{"formula": "Ag2CuSbO4", "sg": "No. 1", "xc": "r²SCAN+rVV10", "unit cell volume [Å³]": 314.6, "number of atoms in the cell": 24, "volume per atom [Å³]": 13.11}
{"formula": "Cd3HgTe4", "sg": "No. 156", "xc": "DFT (PBEsol)", "unit cell volume (8 atoms) [Å³]": 274.7, "volume per atom [Å³]": 34.33}
{"formula": "fluorite CdF2", "sg": "Fm-3m", "xc": "DFT (PBEsol)", "unit-cell volume [Å³]": 157.1, "number of formula units Z": 4}
{"formula": "PtAu2", "sg": "No. 164", "xc": "EAM (force field)", "volume of the conventional unit cell [Å³]": 49.18, "number of atoms in the cell": 3}
{"formula": "HfTe2", "sg": "No. 164", "xc": "rev-vdW-DF2", "volume of the unit cell (Z = 1) [Å³]": 92.68}
{"formula": "HfVS2Se2", "sg": "No. 8", "xc": "r²SCAN+D3(BJ)-ATM", "unit cell volume (Z = 2) [Å³]": 260.2, "volume per atom [Å³]": 21.68}
{"formula": "ZrTiSe4", "sg": "No. 119", "xc": "PET-OMAD-S (machine-learned potential)", "unit cell volume [Å³]": 279.1, "number of atoms in the cell": 12}
{"formula": "BiSb3Se2Te4", "sg": "Cm", "xc": "PBE+D3(BJ)", "volume of the unit cell (20 atoms) [Å³]": 604.3}
{"formula": "TiSiC2", "sg": "No. 156", "xc": "r2SCAN meta-GGA", "volume of the conventional unit cell [Å³]": 93.58, "number of atoms in the cell": 8}
{"formula": "BaGeF4", "sg": "No. 38", "xc": "PBEsol+D3", "unit cell volume (12 atoms) [Å³]": 210.5}
{"formula": "BaCeO3", "sg": "Pnma", "xc": "r2SCAN meta-GGA", "cell volume V (20 atoms) [Å³]": 326.8}
{"formula": "Ni2ZnSn3Pb", "sg": "Cm", "xc": "r2SCAN meta-GGA", "unit cell volume (Z = 4) [Å³]": 562.5, "volume per atom [Å³]": 20.09}
{"formula": "Mg2SiO4", "sg": "No. 227", "xc": "PET-MAD-S 1.6 (machine-learned potential)", "cell volume V [Å³]": 523.8, "number of formula units Z": 8}
{"formula": "Mn3FeRh6", "sg": "No. 8", "xc": "r2SCAN meta-GGA", "volume of the unit cell [Å³]": 275.8, "number of atoms in the cell": 20}
{"formula": "Cs4BeBi2", "sg": "No. 166", "xc": "r2SCAN meta-GGA", "cell volume V (hexagonal axes) [Å³]": 1116, "number of atoms in the cell": 21, "volume per atom [Å³]": 53.13}
{"formula": "SnHg3STe3", "sg": "P3m1", "xc": "SevenNet-l3i5 (machine-learned potential)", "cell volume (8 atoms) [Å³]": 287.9}